DFT results

WCo3Al2 (P4/mmm, no. 123), biaxial ε_∥ = +0.75%, (001) plane; r2SCAN meta-GGA; lowest optical phonon at the zone centre (negative if imaginary) 124.9 cm⁻¹
HfAuNiZn (F-43m); r2SCAN meta-GGA; lowest optical phonon at the zone centre (negative if imaginary) 82.10 cm⁻¹
La2Rh4NiPdB2 (I4/mmm, no. 139), uniaxial strain ∥ [001]: +3%; MACE-MPA-0 (machine-learned potential); lowest optical phonon at the zone centre (negative if imaginary) -48.91 cm⁻¹
SrLaAgSSe2 (Cmcm, no. 63); PET-OMAD-S (machine-learned potential); lowest optical phonon at the zone centre (negative if imaginary) 45.13 cm⁻¹
SiCO2Cl (C2/m, no. 12); SevenNet-0 (machine-learned potential); lowest optical phonon at the zone centre (negative if imaginary) 39.86 cm⁻¹
Pt4AlGa3Ge4 (P-43m, no. 215), uniaxial strain ∥ [001]: -1%; r2SCAN meta-GGA; lowest optical phonon at the zone centre (negative if imaginary) 82.05 cm⁻¹
hexagonal palladium monotelluride, uniaxial strain ∥ [1-100]: +2.4%; PET-OMat-S (machine-learned potential); lowest optical phonon at the zone centre (negative if imaginary) 58.04 cm⁻¹
antiperovskite Co3ZnC; MACE-MPA-0 (machine-learned potential); lowest optical phonon at the zone centre (negative if imaginary) 126.2 cm⁻¹
CuIn4Sb4S (R3m), on the lattice of CdIn4Sb4S; r2SCAN meta-GGA; lowest optical phonon at the zone centre (negative if imaginary) -112.8 cm⁻¹
La3Cu4Ge4 (I-43m, no. 217); SevenNet-l3i5 (machine-learned potential); lowest optical phonon at the zone centre (negative if imaginary) 61.05 cm⁻¹
PbZrP2O8 (P-3m1, no. 164); SevenNet-0 (machine-learned potential); lowest optical phonon at the zone centre (negative if imaginary) -74.05 cm⁻¹
YGa4ScN6 (P3m1, no. 156), at the lattice parameters of YGa4AlN6; r2SCAN meta-GGA; lowest optical phonon at the zone centre (negative if imaginary) -30.09 cm⁻¹; mean electronic relative permittivity 5.861; long-wavelength refractive index (mean over directions) 2.421; birefringence (extraordinary less ordinary index) -0.066
full-Heusler TaFe2Al (Fm-3m), +0.8% biaxial strain in the (110) plane; r2SCAN meta-GGA; lowest optical phonon at the zone centre (negative if imaginary) 215.6 cm⁻¹; mean lattice thermal conductivity at 300 K 31.27 W/(m K); mean lattice thermal conductivity at 300 K with a single isotope of each element 31.73 W/(m K)
PtSnTe3S (P3m1, no. 156); r²SCAN+D3(BJ); lowest optical phonon at the zone centre (negative if imaginary) 28.01 cm⁻¹
Ga3AlN3As (Pm); r2SCAN meta-GGA; lowest optical phonon at the zone centre (negative if imaginary) 68.33 cm⁻¹
Ba2CdO3 (C2/c); r2SCAN meta-GGA; lowest optical phonon at the zone centre (negative if imaginary) 44.58 cm⁻¹; mean electronic relative permittivity 4.150; long-wavelength refractive index (mean over directions) 2.037
YInSc2Te2 (P4mm), -0.8% biaxial strain in the (001) plane; DFT (PBEsol); lowest optical phonon at the zone centre (negative if imaginary) 40.59 cm⁻¹
W2Ta2Si7Ge (I4mm, no. 107); DFT (PBEsol); lowest optical phonon at the zone centre (negative if imaginary) 137.8 cm⁻¹
manganese disulfide (R-3m, no. 166); DFT-LDA; lowest optical phonon at the zone centre (negative if imaginary) 262.7 cm⁻¹
FePt2Ni (P4/mmm, no. 123), biaxial ε_∥ = +0.5%, (001) plane; HSE03; lowest optical phonon at the zone centre (negative if imaginary) 105.7 cm⁻¹
Mn4Co3Ni (P4/mmm, no. 123); PET-OMat-S (machine-learned potential); lowest optical phonon at the zone centre (negative if imaginary) 104.4 cm⁻¹
wurtzite magnesium telluride, biaxial ε_∥ = -1.5%, (0001) plane; HSE06 hybrid DFT; lowest optical phonon at the zone centre (negative if imaginary) 39.79 cm⁻¹
Ag3NbSe2Te2 (Cmm2, no. 35); HSE06 hybrid DFT; lowest optical phonon at the zone centre (negative if imaginary) 37.59 cm⁻¹
Cd2HgCu2S5 (R3m, no. 160); r2SCAN meta-GGA; lowest optical phonon at the zone centre (negative if imaginary) 21.46 cm⁻¹